DFT results

theta-tantalum(III) nitride in P-6m2, N 1s / HSE06 (remark: The crystal has few states at the Fermi level, so the lifted electron may raise that level in the supercell, and the energy with it. In r2SCAN such crystals' lines lay up to 0.8 eV above those with the electron taken out) / binding energy with respect to E_F 397.82 eV